Simulation summary

h-BN strained by (+2.5, +2.5)% with C replacing B at (-1,0) and (1,2) and N at (0,1) and (1,1), O replacing N at (-1,1) and Be replacing B at (-1,1) / r2SCAN Berry phase and orbital centroids / dipole moment change on excitation 15.8 D